First-principles data

1. (112)-oriented Ba3 O7 V2 surface in I4/mmm, top layer BaO, then 2 O: r²SCAN+U on-site magnetic moment μ of the outermost V atoms 0.68 Bohr magnetons
2. ZrW2Mo2C5 in P3m1: r²SCAN ρ$_{ab}$ (phonon-limited, 300 K) 24.14 μΩ-cm, e-ph resistivity at 300 K (I ∥ c) 92.75 μΩ-cm, electron-phonon mass enhancement parameter λ 0.576, electron mean free path at 300 K 7.651 nm
3. BaV$_2$O$_6$ (barium metavanadate) in C2/m, (010) surface, 3.7 Å thick film: HISS (remark: doubtful: it includes the strain energy of another functional's geometry) specific surface energy 0.29 J/m²
4. Ga1 Zr1 in Cmcm: r²SCAN absolute value of the nuclear quadrupole coupling constant of gallium 10.3 MHz, highest-frequency Ga NQR line 5.88 MHz